Computed values

Fe4Zn [I4/m] / r2SCAN / magnetic moment 10.64 μB per formula unit
SnRuMn₂Sc₂ [C2/m] / r2SCAN (remark: another spin order may be lower) / magnetic moment per formula unit 7.05 μB
Cu₄CoSc₅ [P4/mmm] / r2SCAN / net magnetic moment 0.00 μB/formula unit
Ga₃PSe₂ [R3m] / vdW-DF-cx / total magnetic moment per formula unit 0.00 μB
CrIr3 [Pm-3m] / TASK (remark: doubtful) / magnetic moment 1.49 μB/formula unit
TaCrN₂ [R-3m] / r2SCAN / net moment 0.00 μB/formula unit
NiPbF6 [R-3] / SCAN (remark: other calculations of this phase find no net moment) / net moment per formula unit 2.0 μB
Zr5AlPb3 [P63/mcm] / r2SCAN / net moment 0.00 μB/formula unit
CoRuSi₂ [P2₁] / PBE (remark: other calculations of this phase find no net moment) / net moment per formula unit 0.91 μB
WNbKO₆ [Imma] / r2SCAN / net magnetic moment 0.00 μB per formula unit
Sn₃Ce [Pm-3m] / RPBE (remark: in its own antiferromagnetic order) / net moment per formula unit 0.00 μB
VCsN₂ [Fd-3m] / r2SCAN+rVV10 / total magnetic moment 0.00 μB/formula unit